First-principles data

molybdenum cobalt phosphide (MoCoP) [P2_1/m] by DFT (r2SCAN) → shortest Co–P bond length 2.16 angstrom, shortest Mo–P bond length 2.32 angstrom
Na3Np2PuS6 [C2/m] by DFT (r2SCAN) → shortest Np–S bond length 2.81 angstrom, shortest Pu–S bond length 2.81 angstrom, shortest Na–S bond length 2.95 angstrom
BaNpO2(PO4)·H2O [P2_1/c] by DFT (r2SCAN) → shortest H–O bond length 0.97 angstrom, shortest P–O bond length 1.52 angstrom, shortest Np–O bond length 1.86 angstrom, shortest Ba–O bond length 2.74 angstrom
C13H10BrNO [P21] by r2SCAN+rVV10 → shortest H–O bond length 1.01 angstrom, shortest C–H bond length 1.08 angstrom, shortest C–N bond length 1.30 angstrom, shortest C–O bond length 1.34 angstrom, nearest-neighbour spacing d(C–C) 1.38 angstrom, shortest C–Br bond length 1.91 angstrom
Y3GeO5(OH)3 [P2_1/m] by DFT (r2SCAN) → shortest O–H bond length 0.97 angstrom, shortest Ge–O bond length 1.77 angstrom, shortest Y–O bond length 2.24 angstrom
intermetallic YZr2Ga6 [P6/mmm] by DFT (r2SCAN) → nearest-neighbour spacing d(Ga–Ga) 2.34 angstrom, shortest Zr–Ga bond length 3.04 angstrom, shortest Y–Ga bond length 3.06 angstrom
potassium lanthanum cerium selenide (K3La2CeSe6) [C2/m] by r2SCAN+rVV10 → shortest Ce–Se bond length 3.00 angstrom, shortest La–Se bond length 3.02 angstrom, shortest K–Se bond length 3.32 angstrom
NbMoTe4 [C2/m] by r2SCAN+rVV10 → shortest Mo–Te bond length 2.76 angstrom, shortest Nb–Te bond length 2.78 angstrom
YSc2PtGa3Ge2 [Amm2] by DFT (r2SCAN) → shortest Pt–Ga bond length 2.56 angstrom, shortest Ga–Ge bond length 2.60 angstrom, shortest Sc–Pt bond length 2.79 angstrom, shortest Y–Pt bond length 2.90 angstrom
yttrium tin antimonide (Y6SnSb5) [C2/m] by r2SCAN+rVV10 → shortest Y–Sb bond length 3.09 angstrom, shortest Y–Sn bond length 3.09 angstrom
intermetallic Mn6CoRu5 [Immm] by DFT (r2SCAN) → shortest Mn–Co bond length 2.51 angstrom, shortest Mn–Ru bond length 2.55 angstrom
intermetallic Y3MgAl2 [P4/mmm] by DFT (r2SCAN) → shortest Y–Al bond length 3.12 angstrom, shortest Y–Mg bond length 3.25 angstrom
bismuth copper fluoride (Bi2CuF11) [P-1] by r2SCAN+U → shortest Cu–F bond length 1.88 angstrom, shortest Bi–F bond length 1.98 angstrom
potassium lithium rhodium fluoride (K3Li2RhF9) [P-3m1] by DFT (r2SCAN) → shortest Li–F bond length 1.83 angstrom, shortest Rh–F bond length 1.92 angstrom, shortest K–F bond length 2.69 angstrom
manganese palladium sulfide (Mn5PdS8) [F-43m] by DFT (r2SCAN) → shortest Mn–S bond length 2.35 angstrom, shortest Pd–S bond length 2.36 angstrom
cesium uranium neptunium selenide (Cs3U2NpSe9) [P-3m1] by r2SCAN+rVV10 → shortest U–Se bond length 2.70 angstrom, shortest Np–Se bond length 2.77 angstrom, shortest Cs–Se bond length 3.86 angstrom